Formula & Space group & Method & Result \\
\hline
Ti$_{2}$BiLiO$_{6}$ & No. 123 & MACE-MPA-0 (machine-learned potential) & volume of the conventional unit cell 117.8 Å³; number of formula units Z 1 \\
YSi2 & P6/mmm & DFT (PBEsol) & unit cell volume 55.77 Å³; number of formula units Z 1; volume per atom 18.59 Å³ \\
Ta$_{3}$NdO$_{9}$ & No. 11 & r2SCAN meta-GGA & unit cell volume 334.9 Å³; number of formula units Z 2 \\
Sn$_{2}$Pd & No. 225 & PET-OMAD-S (machine-learned potential) & cell volume V 267.6 Å³; number of atoms in the cell 12 \\
Pt$_{3}$Th$_{2}$Si$_{5}$ & No. 72 & r2SCAN meta-GGA & cell volume (Z = 4) 714.0 Å³; volume per atom 17.85 Å³ \\
Pd$_{2}$V & No. 71 & DFT (PBEsol) & unit cell volume 83.09 Å³; number of atoms in the cell 6 \\
TaLuMg$_{2}$O$_{6}$ & No. 123 & r2SCAN meta-GGA & unit cell volume (10 atoms) 134.2 Å³; volume per atom 13.42 Å³ \\
ordered Mg$_{0.25}$Hg$_{0.75}$S & No. 160 & DFT (PBEsol) & conventional cell volume (hexagonal axes, 24 atoms) 592.9 Å³ \\
CaGeTe$_{2}$ & No. 6 & MACE-MPA-0 (machine-learned potential) & unit cell volume (Z = 1) 125.9 Å³ \\
NaLiCdGe & Pnma & r2SCAN meta-GGA & unit-cell volume 336.5 Å³; number of atoms in the cell 16 \\
Cu$_{2}$Ag$_{2}$CaSrSi$_{4}$ & No. 21 & mBEEF & unit cell volume 362.4 Å³; number of formula units Z 2 \\
TiKO$_{3}$ & No. 12 & r2SCAN meta-GGA & unit cell volume 246.4 Å³; number of atoms in the cell 20 \\
Y2Cu2Al & Cmmm & BEEF-vdW & volume of the conventional unit cell 205.8 Å³; number of atoms in the cell 10 \\
BaHSBr & No. 186 & HSE06 hybrid DFT & volume of the unit cell (Z = 2) 241.8 Å³; volume per atom 30.23 Å³ \\
RuTi$_{7}$ & No. 139 & PET-OMat-S (machine-learned potential) & conventional cell volume 263.3 Å³; number of atoms in the cell 16; volume per atom 16.46 Å³ \\
Ni$_{2}$Na$_{2}$RbF$_{7}$ & No. 139 & PBE+U & cell volume V 328.1 Å³; number of formula units Z 2 \\
Al$_{10}$MoW & No. 149 & DFT (PBEsol) & volume of the conventional unit cell 181.5 Å³; number of formula units Z 1 \\
C20H18 & C2 & HSE06+D3 & volume of the conventional unit cell 679.6 Å³; number of formula units Z 2; volume per atom 8.942 Å³ \\
HfKF$_{5}$ & No. 62 & r2SCAN meta-GGA & conventional cell volume 456.1 Å³; number of atoms in the cell 28 \\
GdMnSc22Te12Se24 & Pmm2 & r²SCAN+rVV10 & volume of the unit cell 1599 Å³; number of formula units Z 1; volume per atom 26.65 Å³ \\
Mo3ReSe4Te4 & Pm & rev-vdW-DF2 & unit-cell volume (Z = 1) 272.9 Å³; volume per atom 22.75 Å³ \\
MgCu2-type Al$_{2}$Sc & - & r2SCAN meta-GGA & unit-cell volume 431.2 Å³; number of formula units Z 8 \\
KAl11O16(OH)2 & R-3m & r2SCAN meta-GGA & unit cell volume (hexagonal axes, Z = 3) 944.6 Å³ \\
TlBiS$_{2}$ (thallium bismuth disulfide) & No. 166 & BEEF-vdW & cell volume V (hexagonal axes) 343.9 Å³; number of atoms in the cell 12 \\